Simulation summary

[DFT-LDA] La3Te2S (P-3m1): cell volume (Z = 1) = 174.5 Å³
[r2SCAN+U+rVV10] Rb2CuMnBr6 (I4/mmm): cell volume = 574.0 Å³, number of atoms in the cell = 20, volume per atom = 28.70 Å³
[r2SCAN+rVV10] Cs₂GeTe₂S (C2/m): cell volume = 984.5 Å³, number of formula units Z = 4, volume per atom = 41.02 Å³
[DFT-LDA] cubic Y₂O₃ (Ia3̄): cell volume (80 atoms) = 1143 Å³
[MACE-MPA-0 (machine-learned potential)] Mg₃Pb₂SnSe₆ (C2/m): cell volume (24 atoms) = 604.3 Å³
[SCAN] BiCaAu (F4̄3m): cell volume (Z = 4) = 321.5 Å³
[hybrid DFT (HSE06)] PtNbTi₂ (Fm3̄m): cell volume (Z = 4) = 251.9 Å³
[DFT (r2SCAN)] Ba₇HfB₆O₁₈ (R3̄): cell volume (hexagonal axes, 96 atoms) = 1447 Å³
[MS-B86bl] MgGaAl (I4mm): cell volume = 111.8 Å³, number of formula units Z = 2
[rVV10] AlSe₂ (C2/m): cell volume (Z = 4) = 278.4 Å³
[DFT (PBEsol)] rutile HfO₂ (P4₂/mnm): cell volume (Z = 2) = 74.02 Å³
[DFT-LDA] C₂H₃CuClN (P2₁/m): cell volume (Z = 2) = 177.8 Å³
[DFT (r2SCAN)] In₂CuGeO₆ (P2₁/m): cell volume = 690.6 Å³, number of atoms in the cell = 60
[SevenNet-0 (machine-learned potential)] Ga₂La (P6/mmm): cell volume (3 atoms) = 72.28 Å³
[PET-OMat-S (machine-learned potential)] SiGe₇ (Pmm2): cell volume = 187.3 Å³, number of formula units Z = 1
[r2SCAN+rVV10] LaLiSe₂ (R3̄m): cell volume (hexagonal axes, Z = 3) = 308.0 Å³
[r2SCAN+rVV10] Co₂Sr₃O₆ (R3̄c): cell volume (hexagonal axes) = 821.7 Å³, number of formula units Z = 6
[DFT (r2SCAN)] Ag₂SrGeS₂Se₂ (C2): cell volume (16 atoms) = 387.3 Å³
[DFT (r2SCAN)] Zn₃HgSTe₃ (R3m): cell volume (hexagonal axes) = 668.3 Å³, number of formula units Z = 3
[hybrid DFT (HSE06)] BiLuO₄ (P4/nbm): cell volume = 151.3 Å³, number of formula units Z = 2, volume per atom = 12.61 Å³
[r2SCAN+U] VCr₂O₆ (Pbcn): cell volume = 343.4 Å³, number of atoms in the cell = 36
[SevenNet-l3i5 (machine-learned potential)] TaScY (I4mm): cell volume (6 atoms) = 140.9 Å³
[DFT (PBEsol)] Mo₂YLaB₂N₂ (P4mm): cell volume (Z = 1) = 108.6 Å³, volume per atom = 13.57 Å³
[PBE+D4] CdZn2Se3 (I-4m2): cell volume = 295.9 Å³, number of atoms in the cell = 12, volume per atom = 24.66 Å³
[r2SCAN+rVV10] Ag₃Tb₂CsTe₅ (Cmcm): cell volume = 1360 Å³, number of formula units Z = 4, volume per atom = 30.90 Å³
[DFT-LDA] 1T-SnSSe: cell volume (Z = 1) = 69.06 Å³
[DFT (r2SCAN)] ZnAl2Se4 (Pmm2): cell volume = 170.6 Å³, number of formula units Z = 1, volume per atom = 24.37 Å³
[DFT (PBEsol)] HgZn2Sn2Te5 (Imm2): cell volume = 535.2 Å³, number of formula units Z = 2
[DFT (r2SCAN)] YOs3Si2 (P6/mmm): cell volume (Z = 1) = 97.02 Å³, volume per atom = 16.17 Å³
[PET-OMat-S (machine-learned potential)] TlY₃ (Pm3̄m): cell volume (4 atoms) = 116.0 Å³
[DFT (r2SCAN)] ordered Ti₀.₇₅Zr₀.₂₅O₂ (P4̄2m): cell volume = 122.2 Å³, number of atoms in the cell = 12
[DFT-LDA] VSn₂Te₃S₂Se (P3m1): cell volume = 220.1 Å³, number of formula units Z = 1, volume per atom = 24.46 Å³